Simulation summary

V4TlO10 [C2/m] / PBE+U (remark: other calculations of this phase find no net moment) / net magnetic moment: 1.01 μB/formula unit
ReRhCoSi [F-43m] / HSE06 (remark: another spin order may be lower) / net magnetic moment: 4.99 μB/formula unit
NiYScSiO6 [R3] / PBEsol (remark: another spin order may be lower) / total moment μ_tot: 2.0 μB per formula unit
Zn5Ga5SbAs4S5 [Pmm2] / r2SCAN / total spin moment: 0.00 μB per formula unit
Ca2Ir2Zn [Immm] / PBEsol / net magnetic moment: 0.00 μB per formula unit
ScZrMn4 [P-3m1] / r2SCAN / net magnetic moment: 0.00 μB/formula unit
In3AsSe3 [Amm2] / r²SCANh / magnetic moment: 0.00 μB per formula unit
Ba3Ir(CN)3 [P63/m] / HSE06 / magnetic moment: 0.00 μB/formula unit
LiZr2In3 [P4/mmm] / PBE / total moment μ_tot: 0.00 μB per formula unit
Na2SnTe4 [P21/c] / r2SCAN / total magnetic moment: 0.00 μB per formula unit
Ho3O3Br2Cl [P4/nmm] / PBE (remark: 4f moments left out) / magnetic moment: 0.00 μB/formula unit
CeCo3B2 [P6/mmm] / PBE+D3 / net magnetic moment: 0.00 μB/formula unit
Cs2MnF2Cl4 [I4/mmm] / PBEsol+U (remark: other calculations of this phase find no net moment) / net magnetic moment: 3.00 μB/formula unit
Co3NiAl2 [Cm] / HSE06 (remark: another spin order may be lower) / total moment μ_tot: 5.86 μB per formula unit
AlSiS [R-3m] / r²SCAN+rVV10 / total spin moment: 0.00 μB/formula unit
Fe3Zn3As4 [Im-3m] / r²SCAN+rVV10 / total magnetization per formula unit: 0.00 μB
Ba2Mn3Fe12Ga2 [R-3m] / PBE (remark: another spin order may be lower) / magnetic moment: 26.56 μB/formula unit
ZnP2 [P21/c] / r2SCAN / total spin moment: 0.00 μB per formula unit
Sc3InN2 [P63/mmc] / r2SCAN / magnetic moment: 0.00 μB per formula unit
GdRh4Al2Ge4 [I-42m] / PBE+U / net moment per formula unit: 0.00 μB
MnO(OH) [Cc] / r²SCAN+U+rVV10 / magnetic moment: 0.00 μB per formula unit
CdBeTiPb2 [P4/nmm] / PBEsol (remark: doubtful) / magnetic moment per formula unit: 0.16 μB
Cu2CoSnSe4 [Fmm2] / LDA / total magnetization per formula unit: 0.00 μB
Pd2PtH2 [R3m] / PBEsol / magnetic moment: 0.00 μB per formula unit